CdHg2ZnTeS3 (Amm2) by r2SCAN → unit cell volume 421.7 Å³, number of formula units Z 2
SrPd9SbP4 (P63mc, hexagonal) by r2SCAN → unit cell volume 532.8 Å³, number of atoms in the cell 30
Ta4Nb3W (P4/mmm, tetragonal) by r2SCAN → unit cell volume (Z = 1) 141.6 Å³
Ga2NP (P3m1, trigonal) by PBE+SOC → unit cell volume 65.69 Å³, number of atoms in the cell 4, volume per atom 16.42 Å³
zincblende SiGe by LAK → unit cell volume 177.2 Å³, number of atoms in the cell 8
Hg3UO6 (R-3, rhombohedral) by r2SCAN → unit cell volume (hexagonal axes, Z = 6) 1003 Å³
rhombohedral LaFeO3 (R-3c, rhombohedral) by PBEsol (remark: doubtful) → unit cell volume (hexagonal axes, Z = 6) 334.6 Å³
Ru4Zn3 (I4/mmm, tetragonal) by r2SCAN → cell volume V 189.7 Å³, number of formula units Z 2
Mg2FePd9 (P4/mmm, tetragonal) by r2SCAN → cell volume V 179.0 Å³, number of formula units Z 1
EuRuC2 (Cmcm, orthorhombic) by PBE+U → volume of the conventional unit cell (16 atoms) 246.7 Å³, volume per atom 15.42 Å³
GaAlSb2 (P3m1, trigonal) by PET-OMat-S (machine-learned potential) → volume of the unit cell 120.6 Å³, number of formula units Z 1
KC (Immm, orthorhombic) by PBEsol → unit cell volume (Z = 4) 201.4 Å³
Ga2PAs (P3m1, trigonal) by PBEsol → unit cell volume 85.29 Å³, number of atoms in the cell 4
Ru2PtCuAl2 (P4/mmm, tetragonal) by SevenNet-0 (machine-learned potential) → cell volume (6 atoms) 82.93 Å³
TiSiO4 (Pmn21, orthorhombic) by MACE-MPA-0 (machine-learned potential) → unit cell volume 111.8 Å³, number of formula units Z 2, volume per atom 9.314 Å³
ZnInGaO4 (P21/m, monoclinic) by HSE06 → unit cell volume 164.4 Å³, number of formula units Z 2
MgInGaTe4 (I-4) by r2SCAN+rVV10 → unit-cell volume 466.5 Å³, number of formula units Z 2
BaMg2TeS2 (Immm, orthorhombic) by PET-OMat-S (machine-learned potential) → volume of the conventional unit cell 322.3 Å³, number of formula units Z 2
LaCuOTe (P4/nmm, tetragonal) by PBEsol → volume of the conventional unit cell 156.9 Å³, number of formula units Z 2
LiSrWF8 (I-4, tetragonal) by r2SCAN+U → volume of the unit cell 289.7 Å³, number of formula units Z 2
CoPt2Ni (Pmmm, orthorhombic) by SevenNet-l3i5 (machine-learned potential) → unit cell volume (Z = 1) 53.73 Å³, volume per atom 13.43 Å³
C-type Sc2O3 by r2SCANh → conventional cell volume (80 atoms) 947.2 Å³
Cs2HgSn (P-62m, hexagonal) by r2SCAN → volume of the conventional unit cell 609.1 Å³, number of atoms in the cell 12
CoNiSi4 (P4/mmm, tetragonal) by PBE → cell volume V (6 atoms) 77.92 Å³